* cadmium manganese oxide (Cd2MnO4) (space group Pbam, orthorhombic): r2SCAN+U (remark: the magnetic order is undecided) total spin moment 3.00 μB per formula unit
* magnesium sulfide (MgS2) (space group P-421m, tetragonal): DFT (r2SCAN) total spin moment 0.00 μB per formula unit